DFT results

| Crystal | Space group | Case | Method | Result |
|---|---|---|---|---|
| Tb₂Fe₂Si₂C | C2/m | - | r2SCAN | energy above the hull (EAH) 0.0 meV atom⁻¹; N(EF) 0.33 per eV per atom; Sommerfeld parameter γ from the bare DOS at EF 5.46 mJ/(mol K²); crystallographic density Dx 7.49 g/cm3; total moment (4f moments not included) 0.00 μB per formula unit |
| monazite-type neodymium(III) arsenate (NdAsO4) | - | - | first-order quasi-harmonic phonons in HSE06 (with r2SCAN's k-mesh correction) | HSE06 bulk modulus (Reuss average) at 300 K 105.8 GPa; average linear CTE (300–1000 K, HSE06) 8.5 ppm/K; HSE06 direction-averaged linear CTE at 300 K 7.4 ppm/K; HSE06 Grüneisen parameter γ at 300 K 1.05; Cp(300 K) from HSE06 111.6 J/(mol K); HSE06-calculated thermal pressure slope αV·KT at 300 K 2.40 MPa/K |
| Zr₄VN₄ | I4/m | (110) surface plane, 9.8 Å film | PBEsol+DMFT | electronic specific heat coefficient 18.819 mJ/(mol K²) |
| V₆CN₅ | Amm2 | - | PBEsol+DMFT | electronic specific heat coefficient 6.78 mJ/(mol K²) |
| TiPSe | Immm | - | PBEsol+DMFT | electronic specific heat coefficient 1.065 mJ/(mol K²) |
| Ca₃Ta₃VN₈ | R3̄m | - | r2SCAN | energy above the hull (EAH) 81 meV atom⁻¹; cohesion energy 6.22 eV/atom; N(EF) 0.29 per eV per atom; Sommerfeld parameter γ from the bare DOS at EF 10.3 mJ/(mol K²); crystallographic density Dx 7.39 g/cm3; formation energy E_f calculated with spin–orbit coupling (SOC) -1.339 eV/atom |
| NbW₂Mo | Immm | - | PBEsol+DMFT | electronic specific heat coefficient 3.992 mJ/(mol K²) |
| SrSbO₂Cl | Cmcm | - | r2SCAN | vibrational entropy at 50 K 14.0 J/(mol K); vibrational entropy at 100 K 45.5 J/(mol K); vibrational entropy at 200 K 99.5 J/(mol K); vibrational entropy at 298 K 139.5 J/(mol K); vibrational entropy at 600 K 219.5 J/(mol K); vibrational entropy at 1000 K 281.5 J/(mol K) |
| Ag₃Mg₄F₁₂ | Im3̄ | - | r2SCAN | vibrational entropy at 50 K 42 J/(mol K); vibrational entropy at 100 K 141 J/(mol K); vibrational entropy at 200 K 334 J/(mol K); vibrational entropy at 298 K 486 J/(mol K); vibrational entropy at 600 K 792 J/(mol K); vibrational entropy at 1000 K 1028 J/(mol K) |
| Pd₂PtAl₃ | P4/mmm | - | r2SCAN | energy above the hull (EAH) 71 meV atom⁻¹; cohesion energy 5.04 eV/atom; N(EF) 0.30 per eV per atom; Sommerfeld parameter γ from the bare DOS at EF 4.20 mJ/(mol K²); crystallographic density Dx 9.47 g/cm3; formation energy E_f calculated with spin–orbit coupling (SOC) -0.914 eV/atom |
| Rh₂ZnGa | P4/mmm | - | r2SCAN | energy above the hull (EAH) 13 meV atom⁻¹; cohesion energy 4.46 eV/atom; N(EF) 0.27 per eV per atom; Sommerfeld parameter γ from the bare DOS at EF 2.52 mJ/(mol K²); crystallographic density Dx 10.6 g/cm3 |
| SrAu₄Bi | F4̄3m | - | r2SCAN | energy above the hull (EAH) 28 meV atom⁻¹; cohesion energy 3.40 eV/atom; N(EF) 0.35 per eV per atom; Sommerfeld parameter γ from the bare DOS at EF 4.86 mJ/(mol K²); crystallographic density Dx 13.61 g/cm3; formation energy E_f calculated with spin–orbit coupling (SOC) -0.438 eV/atom |